| formula | symmetry | system | functional | remark | result |
|---|---|---|---|---|---|
| PtAgAu<sub>4</sub> | Cmc2<sub>1</sub>, #36 | - | DFT (r2SCAN) | - | nearest neighbours (Ag–Au) 2.84 Å; nearest neighbours (Pt–Au) 2.84 Å |
| Bi<sub>2</sub>RuO<sub>6</sub> | C2/m, #12 | - | r²SCAN and PBEsol+U | - | electronic permittivity 16.5; refractive index 4.06; birefringence 1.971; reflectance below the gap 0.365; electronic polarisability 23.8 Å³ per formula unit; highest polar longitudinal frequency 823 cm-1 |
| MgMnVF<sub>6</sub> | P4<sub>2</sub>nm, #102 | - | r²SCAN+U | - | Curie temperature 27 K; mean field temperature 43 K; Curie Weiss temperature -37 K; magnon bandwidth 7.3 meV; spin wave stiffness 43 meV Å²; exchange stiffness 0.32 pJ/m |
| Bi(0001) on TiO2-ended BaTiO3(001) (cubic perovskite structure) | - | - | r²SCAN+rVV10 with HSE06 band edges | - | electron barrier 0.37 eV |
| BaSrZr<sub>2</sub>O<sub>6</sub> | R3m, #160 | at p = 10 GPa | hybrid DFT (HSE06) | doubtful: the cell's symmetry or starting geometry may have kept it from a lower structure | theoretical band gap 4.95 eV |
| monoclinic ZrO2 | P21/c | Ca on Zr's site next to interstitial H | hybrid DFT (HSE06) | the host may rearrange around Ca_Zr–H_i(+1) | transition level above valence band (+1/-1) 1.11 eV; transition level below conduction band (+1/-1) 4.10 eV |
| Bi<sub>2</sub>O<sub>3</sub>(−101)/Tl(0001) interface | - | - | r²SCAN+rVV10 | - | spacing 2.81 Å |
| In2GaAl3Sb6 | P3m1 | - | DFT-PBEsol | - | theoretical band gap 0.00 eV |
| TaNO | I4<sub>1</sub>md, #109 | (001) in-plane biaxial strain of -3% | DFT-PBEsol | - | lowest optical phonon at the zone centre (negative if imaginary) 114.1 cm⁻¹ |
| TiNb3Ga2C2 | P3m1 | - | DFT (r2SCAN) | - | shear modulus 112 GPa; Young's modulus 278 GPa; Poisson ratio 0.24; density 7.16 g/cm³; hydrostatic bulk modulus 180 GPa; universal anisotropy index 0.11 |
| TiAl(101) (P4/mmm)/GeSb<sub>2</sub>Te<sub>4</sub>(0001) (R-3m) stack | - | - | r²SCAN+rVV10 | - | shortest distance across 2.69 Å |
| YTaSb | P4/nmm | - | hybrid DFT (HSE06) | without LO-TO splitting | top optical phonon 203 cm-1 |
| YCu2 on 4H-SiC(000-1) | - | - | r²SCAN with HSE06 band edges | this method failed its lab check | electron barrier 2.02 eV; hole barrier 1.11 eV |
| AcNiO3 | Pm-3m | double counting: following, kelvin: 600 | r²SCAN+DMFT at 600 K, paramagnetic | - | paramagnet's gap by DMFT 0.0 eV; paramagnet's largest lasting local moment along one axis by DMFT 0.49 μB; largest instantaneous local moment along one axis by DMFT 1.33 μB |
| CsHoZnTe<sub>3</sub> | Cmcm, #63 | - | hybrid DFT (HSE06) | - | energy of formation -1.29 eV/atom |
| CsDyMo2O8 | P2/c | at 300 K | DFT (r2SCAN) | - | frequency below which heat is carried (50%) 60 cm-1; frequency below which heat is carried (90%) 377 cm-1 |
| Sr<sub>3</sub>Si<sub>2</sub>P<sub>4</sub> | C2/c, #15 | - | HSE06+SOC | - | undoped conductivity over relaxation time (900 K) 0.00063 ×10¹⁸ per Ω m s |
| antiperovskite Ca<sub>3</sub>BiN | - | V<sub>Bi</sub> | r²SCAN with HSE06 band edges | further charges may be stable | unpaired electrons (charge +2) 1; unpaired electrons (charge +1) 0.00 |
| MgBeTeS | R3m, #160 | - | r²SCAN+rVV10 | - | energy of formation -1.05 eV/atom |
| Zr2MnCoIr2Al2 | P-4m2 | - | DFT (r2SCAN) | - | field gradient Vzz (Al) -0.39 ×10²¹ V/m²; field gradient's asymmetry (Al) 0.23; quadrupole coupling size (Al) 1.37 MHz; highest NQR line (Al) 0.407 MHz |
| Ag3Sn | I4/mmm | - | TM | - | density of states within about 0.4 eV of the Fermi level 0.290 states/eV per atom |
| Ni<sub>2</sub>Sb | C2/m, #12 | - | revTPSS | - | density 9.04 g/cm³; states at Fermi level 0.59 per eV per atom |
| C<sub>15</sub>H<sub>13</sub>Cl<sub>2</sub>N<sub>3</sub>O<sub>5</sub> | Cc, #9 | - | r²SCAN+rVV10 | - | nearest neighbours (C–H) 1.08 Å; nearest neighbours (C–O) 1.22 Å; nearest neighbours (O–N) 1.22 Å; nearest neighbours (C–C) 1.36 Å; nearest neighbours (C–N) 1.36 Å; nearest neighbours (C–Cl) 1.73 Å |
| C<sub>2</sub>I<sub>4</sub>S<sub>2</sub> | P2<sub>1</sub>/c, #14 | - | HSE06+D3(BJ) | without LO-TO splitting | top optical phonon 813 cm-1 |